Simulation summary

I-gold(I) bromide (space group I41/amd)
functional: r²SCAN+rVV10
remark: has imaginary modes
most imaginary phonon frequency: -15 cm-1
highest phonon frequency: 244 cm-1

beta-FeMoO4 (space group C2/m)
functional: r²SCAN+U
remark: has imaginary modes
most imaginary phonon frequency: -94 cm-1
highest phonon frequency: 991 cm-1
highest longitudinal phonon frequency at gamma: 986 cm-1

orthorhombic In2SnS4 (space group Cmcm)
functional: r2SCAN
remark: has imaginary modes
most imaginary phonon frequency: -87 cm-1
highest phonon frequency: 316 cm-1

hexagonal TmAl3C3 (space group P63/mmc)
functional: r2SCAN
remark: has imaginary modes
most imaginary phonon frequency: -91 cm-1
highest phonon frequency: 849 cm-1

In2Cr3O8 (space group C2/m)
functional: r²SCAN+U
remark: has imaginary modes
most imaginary phonon frequency: -265 cm-1

tetragonal GaCrTaO6 (space group P42nm)
functional: r²SCAN+U
remark: has imaginary modes
most imaginary phonon frequency: -168 cm-1
highest phonon frequency: 846 cm-1

orthorhombic MnBAsO (space group Pmc21)
functional: r2SCAN
remark: has imaginary modes
most imaginary phonon frequency: -53 cm-1

weberite-type Ag2CoGaF7
functional: r²SCAN+U
remark: has imaginary modes
most imaginary phonon frequency: -22 cm-1
highest phonon frequency: 595 cm-1

Rb2KHoF6 (space group Fm-3m)
functional: r2SCAN
remark: has imaginary modes
most imaginary phonon frequency: -91 cm-1
highest phonon frequency: 518 cm-1

orthorhombic C8H6Br2CdN4 (space group Cmcm)
functional: r²SCAN+rVV10
remark: has imaginary modes
most imaginary phonon frequency: -38 cm-1
highest phonon frequency: 3218 cm-1

orthorhombic CaCuScTeS2 (space group Cmcm)
functional: r2SCAN
remark: has imaginary modes
most imaginary phonon frequency: -14 cm-1
highest phonon frequency: 336 cm-1
highest longitudinal phonon frequency at gamma: 336 cm-1

monoclinic Ba2CaBi2CuF14 (space group C2/c)
functional: r2SCAN
remark: has imaginary modes
most imaginary phonon frequency: -24 cm-1
highest phonon frequency: 500 cm-1
highest longitudinal phonon frequency at gamma: 500 cm-1

tetragonal Ba4SrAu2O8 (space group I4/mmm)
functional: r2SCAN
remark: has imaginary modes
most imaginary phonon frequency: -38 cm-1
highest phonon frequency: 572 cm-1
highest longitudinal phonon frequency at gamma: 563 cm-1

tetragonal BaSrZr2O6 (space group P4/mmm)
functional: r2SCAN
remark: has imaginary modes
most imaginary phonon frequency: -134 cm-1
highest phonon frequency: 832 cm-1
highest longitudinal phonon frequency at gamma: 787 cm-1

rhombohedral BiInF6 (space group R-3)
functional: r2SCAN
remark: has imaginary modes
most imaginary phonon frequency: -16 cm-1
highest phonon frequency: 559 cm-1

monoclinic Bi3CuO6 (space group P2/m)
functional: r2SCAN
remark: has imaginary modes
most imaginary phonon frequency: -112 cm-1
highest phonon frequency: 619 cm-1
highest longitudinal phonon frequency at gamma: 616 cm-1